PBEsol run on Fe2PtPd in Cmmm finished: cell volume V (8 atoms) = 107.0 Å³
r2SCAN run on rhombohedral InMnAsSe in R3m, rhombohedral finished: cell volume V (hexagonal axes) = 322.9 Å³, number of atoms in the cell = 12, volume per atom = 26.91 Å³